Calculated properties

[LDA] CoPtRh₃Al₃ in P4mm (remark: doubtful): D(E) averaged from about 0.2 eV below to about 0.2 eV above E_F = 0.749 states/eV per atom
[HSE06] Sc₃InS in Pm3̄m: D(E) averaged from about 0.2 eV below to about 0.2 eV above E_F = 0.411 states/eV per atom
[HSE06] Zr₄Al₃ in P6/mmm: D(E) averaged from about 0.2 eV below to about 0.2 eV above E_F = 0.372 states/eV per atom
[r²SCAN] Hf2RhPt3 in P4mm, on the lattice of Hf2RhAu3: D(E) averaged from about 0.2 eV below to about 0.2 eV above E_F = 0.846 states/eV per atom
[HSE06] Hf2Sn in I4/mmm (remark: doubtful: the average over energy may be far from the value at the Fermi level itself, and can even change the other way): D(E) averaged from about 0.2 eV below to about 0.2 eV above E_F = 0.294 states/eV per atom
[r2SCAN+rVV10] CoPdP in P4/nmm: D(E) averaged from about 0.2 eV below to about 0.2 eV above E_F = 0.248 states/eV per atom
[r2SCAN+SOC] (0 0 1)-oriented Li₂CuSn₂ surface in I4₁/amd, thickness t = 9.6 Å: D(E) averaged from about 0.2 eV below to about 0.2 eV above E_F = 0.482 states/eV per atom
[HISS] La₃AlO in Pm3̄m, +1.12% shear, axes [110] and [001]: D(E) averaged from about 0.2 eV below to about 0.2 eV above E_F = 0.464 states/eV per atom, strain energy = 0.377 meV/atom, shearing stress = 0.442 GPa
[r²SCAN] TaNiP in P63/mmc, on the lattice of HfNiP: D(E) averaged from about 0.2 eV below to about 0.2 eV above E_F = 0.298 states/eV per atom, maximum spin magnetic moment on a single atom = 0.000 μB, orientationally averaged unscreened plasma frequency = 1.952 eV, in-plane Drude plasma frequency = 1.926 eV, ω_p ∥ c = 2.003 eV, directionally averaged resistivity–mean free path product = 39.74 10⁻¹⁶ Ω m²
[HSE06] YScCu in P4/nmm: D(E) averaged from about 0.2 eV below to about 0.2 eV above E_F = 0.900 states/eV per atom
[WC] BaRh₂P₂ in I4/mmm: D(E) averaged from about 0.2 eV below to about 0.2 eV above E_F = 0.630 states/eV per atom
[r2SCAN+rVV10] Cu₂GeS₃ in Imm2, under uniaxial strain of +1.2% in the [001] direction: D(E) averaged from about 0.2 eV below to about 0.2 eV above E_F = 0.053 states/eV per atom, strain energy = 0.458 meV/atom, stress along the uniaxial loading direction (positive for tension) = 0.688 GPa
[LDA] CoV₂S₆ in C2/m: D(E) averaged from about 0.2 eV below to about 0.2 eV above E_F = 0.594 states/eV per atom, spin polarization P close to the Fermi level = 21.82 %, maximum spin magnetic moment on a single atom = 0.240 μB
[r²SCAN] IrPtGe₄, (110)-oriented film, roughly 8 Å in thickness, outermost Ir sites occupied by Ru: D(E) averaged from about 0.2 eV below to about 0.2 eV above E_F = 0.494 states/eV per atom
[PBEsol] (112̄0)-oriented PdNi₃GeSi surface in P3m1, thickness t = 7.9 Å: D(E) averaged from about 0.2 eV below to about 0.2 eV above E_F = 0.606 states/eV per atom
[r2SCAN+D3(BJ)-ATM+SOC] La₄PAsSb₂ in P2/m: D(E) averaged from about 0.2 eV below to about 0.2 eV above E_F = 0.082 states/eV per atom
[LDA] ZnPd2Cu in Fm-3m, -0.8% biaxial strain in the (110) plane: D(E) averaged from about 0.2 eV below to about 0.2 eV above E_F = 0.172 states/eV per atom, average Fermi velocity = 9.605 10⁵ m/s
[LAK] hexagonal Pd₂Ge in P6̄2m, under biaxial strain of -3% in the (0001) plane, other dimensions fixed: D(E) averaged from about 0.2 eV below to about 0.2 eV above E_F = 0.209 states/eV per atom, strain energy = 30.17 meV/atom, average of the two in-plane principal stresses (tension taken as positive) = -10.91 GPa
[N12] Zr₂SSeTe₂ in Pm, isolated sheet, layer count 3: D(E) averaged from about 0.2 eV below to about 0.2 eV above E_F = 0.194 states/eV per atom
[HSE06] Cu2In2SnSb in P-4m2: D(E) averaged from about 0.2 eV below to about 0.2 eV above E_F = 0.334 states/eV per atom
[PBEsol] TiZn₂ in P3̄m1: D(E) averaged from about 0.2 eV below to about 0.2 eV above E_F = 0.587 states/eV per atom, orientationally averaged unscreened plasma frequency = 2.872 eV, in-plane Drude plasma frequency = 3.047 eV, ω_p ∥ c = 2.483 eV, directionally averaged resistivity–mean free path product = 18.35 10⁻¹⁶ Ω m², basal-plane ρλ = 16.42 10⁻¹⁶ Ω m²
[PBEsol] Cu₂GeS₂Se in Imm2, under biaxial strain of +1% in the (001) plane, other dimensions fixed: D(E) averaged from about 0.2 eV below to about 0.2 eV above E_F = 0.073 states/eV per atom, strain energy = 2.052 meV/atom, average of the two in-plane principal stresses (tension taken as positive) = 1.686 GPa
[r²SCAN] Ta₂V₂C₃ in R3m: D(E) averaged from about 0.2 eV below to about 0.2 eV above E_F = 0.381 states/eV per atom
[PBEsol] (1 0 0)-oriented Mo₅Ag surface in P2/m, thickness t = 8.0 Å: D(E) averaged from about 0.2 eV below to about 0.2 eV above E_F = 0.762 states/eV per atom
[HSE06] Cu₆MgGe in P4/mmm (remark: doubtful: it relaxed to a cell whose proportions differ from the given one's by over 8%): D(E) averaged from about 0.2 eV below to about 0.2 eV above E_F = 0.233 states/eV per atom
[HSEsol] ScSi2 in Cmcm: D(E) averaged from about 0.2 eV below to about 0.2 eV above E_F = 0.289 states/eV per atom
[TM] HfTaSi, (001)-oriented film, film thickness ~7 Å, plane indexed on the ordered lattice, Zr replacing the outermost Hf atoms: D(E) averaged from about 0.2 eV below to about 0.2 eV above E_F = 0.711 states/eV per atom
[vdW-DF-cx] La₂PdIrMg₄ in Amm2, lattice parameters set to La₂PdIrIn₄ values: D(E) averaged from about 0.2 eV below to about 0.2 eV above E_F = 0.689 states/eV per atom
[r²SCAN] Hf₂Ti₂NbN₅ in R3̄m: D(E) averaged from about 0.2 eV below to about 0.2 eV above E_F = 0.344 states/eV per atom
[PBEsol] CaCo₂Sn₇ in I4/mmm: D(E) averaged from about 0.2 eV below to about 0.2 eV above E_F = 0.460 states/eV per atom, Voigt–Reuss–Hill shear modulus = 30.11 GPa, E_Hill = 79.66 GPa, elastic constant C11 = 119.5 GPa, elastic constant C12 = 64.94 GPa, elastic constant C13 = 46.44 GPa
[PBEsol] Sc₂AgZn in Pmma, (001) in-plane biaxial strain of +1%: D(E) averaged from about 0.2 eV below to about 0.2 eV above E_F = 0.881 states/eV per atom, strain energy = 1.730 meV/atom, average of the two in-plane principal stresses (tension taken as positive) = 1.461 GPa
[HSE06] BaAuSn in P6₃/mmc, (112̄0) in-plane biaxial strain of +1.5%: D(E) averaged from about 0.2 eV below to about 0.2 eV above E_F = 0.763 states/eV per atom, strain energy = 1.522 meV/atom, average of the two in-plane principal stresses (tension taken as positive) = 0.564 GPa